| Compound | Space group | Method | Energy of formation [eV per atom] |
|---|---|---|---|
| Zn3STe2 | P3m1, No. 156 | PBEsol | -0.47 |